Task: estimate the RPBE result for a (0001)-oriented surface of P2 Ru3 (P-3m1).
Answer: Ead of H using RPBE -0.26 eV, E_ads of CH3 (RPBE) 0.32 eV and DFT-RPBE adsorption energy of atomic hydrogen minus that of CH3 -0.58 eV

Task: estimate the RPBE result for the (001) surface of Rh5Te (P4/nmm).
Answer: Ead of H using RPBE 0.11 eV, E_ads of CO (RPBE) -0.02 eV and DFT-RPBE adsorption energy of atomic hydrogen minus that of CO 0.13 eV

Task: estimate the RPBE result for a (101)-oriented surface of Pt1 Sb1 Sn1 (P2/m).
Answer: Ead of H using RPBE -0.18 eV

Q: What does RPBE give for a (210)-oriented surface of Heusler Co2FeSi?
A: The Ead of H using RPBE is -0.73 eV.

Task: estimate the RPBE result for a (001)-oriented surface of Chevrel-phase CuMo3S4 (P-1).
Answer: Ead of H using RPBE 0.36 eV, Ead of S using RPBE 0.46 eV and hydrogen adsorption energy minus sulfur adsorption energy calculated with the RPBE functional -0.10 eV